Simulation summary

| Compound | Space group | Functional | Result |
|---|---|---|---|
| WMoIrCoCu4 | Amm2 | r2SCAN meta-GGA | volume of the unit cell 206.8 Å³; number of formula units Z 2; volume per atom 12.92 Å³ |
| Se11Br2 | C2 | r2SCAN+rVV10 | cell volume 727.7 Å³; number of formula units Z 2 |
| GdMn4Al8 | I4/mmm | r2SCAN meta-GGA | conventional cell volume (Z = 2) 408.5 Å³ |
| copper(I) telluride | P4/nmm | r2SCAN+rVV10+SOC | conventional cell volume 101.6 Å³; number of atoms in the cell 6; volume per atom 16.94 Å³ |
| Ba2Sc2O5 | P4/mmm | PET-OMat-S (machine-learned potential) | unit cell volume (9 atoms) 145.2 Å³ |
| PdPtCuAl | Fmmm | r2SCAN meta-GGA | conventional cell volume 436.9 Å³; number of atoms in the cell 32 |
| Ta3VPt4 | I4/mmm | HSE06 hybrid DFT | unit-cell volume 248.4 Å³; number of formula units Z 2; volume per atom 15.52 Å³ |
| RbCaOsO4 | P4/nmm | r2SCAN meta-GGA | volume of the unit cell (14 atoms) 198.5 Å³ |
| InGa3As4 | Cc | GFN1-xTB (tight binding) | cell volume 776.1 Å³; number of formula units Z 4 |
| In3AlP4 | I2_12_12_1 | DFT (PBEsol) | unit-cell volume 766.5 Å³; number of formula units Z 4 |
| Tl3TeO3F3 | R3m | r2SCAN meta-GGA | unit cell volume (hexagonal axes, Z = 3) 581.4 Å³ |
| NiCu2Al | R-3m | MACE-MPA-0 (machine-learned potential) | conventional cell volume (hexagonal axes) 149.6 Å³; number of formula units Z 3 |
| PdTe5 | P2/m | r2SCAN+SOC | unit cell volume 178.8 Å³; number of formula units Z 1 |
| wurtzite BP | P63mc | PET-OMat-S+D3(BJ) (machine-learned potential) | cell volume (Z = 2) 45.77 Å³ |
| TlAuF6 | R-3m | r2SCAN meta-GGA | volume of the conventional unit cell (hexagonal axes, Z = 3) 383.5 Å³ |
| CaNi4Sn6 | I-42m | MACE-MPA-0 (machine-learned potential) | conventional cell volume (Z = 2) 439.2 Å³ |
| Sr2ScNbO6 | Fm-3m | vdW-DF2 | conventional cell volume 563.0 Å³; number of atoms in the cell 40 |
| Ga2Al3B3O12 | P2_1/c | r2SCAN meta-GGA | unit cell volume (80 atoms) 678.4 Å³ |
| ordered PbS0.375Se0.625 | Pmmm | MACE-MPA-0 (machine-learned potential) | unit cell volume 466.7 Å³; number of atoms in the cell 16; volume per atom 29.17 Å³ |
| Ba2TaSnO6 | P4/mmm | HSE06 hybrid DFT | conventional cell volume (Z = 1) 144.9 Å³ |
| arsenic | R-3m | HSE06+D3(BJ) | volume of the unit cell (hexagonal axes, 24 atoms) 608.1 Å³ |
| NiCr2Se2S2 | Imma | r2SCAN meta-GGA | unit-cell volume 513.5 Å³; number of atoms in the cell 28 |
| 4H-germanium | - | r2SCAN meta-GGA | unit cell volume (8 atoms) 183.0 Å³ |
| CsCl-type PdMg | Pm-3m | DFT (PBE) | volume of the conventional unit cell 32.31 Å³; number of formula units Z 1 |
| hcp scandium | - | DFT (PBEsol) | unit cell volume 47.28 Å³; number of atoms in the cell 2 |
| Sr2Cu3S3O2 | Imm2 | MACE-MPA-0 (machine-learned potential) | unit cell volume (20 atoms) 356.6 Å³ |
| KRb3Br4F4 | Amm2 | DFT (PBEsol) | volume of the unit cell 614.5 Å³; number of atoms in the cell 24 |
| Sr3NiPtO6 | R-3c | PET-OMat-S (machine-learned potential) | unit cell volume (hexagonal axes) 917.8 Å³; number of formula units Z 6 |
| SrRu3Ga2 | P6/mmm | r2SCAN meta-GGA | unit cell volume (Z = 1) 106.7 Å³ |
| CeHg2In3Br6 | C2/m | r2SCAN+U | volume of the conventional unit cell 879.6 Å³; number of formula units Z 2 |
| rhodochrosite (MnCO3) | R-3c | HSE06 hybrid DFT | volume of the conventional unit cell (hexagonal axes) 311.1 Å³; number of atoms in the cell 30 |
| BaPdO2 | Cmcm | r2SCANh | unit cell volume 280.8 Å³; number of atoms in the cell 16; volume per atom 17.55 Å³ |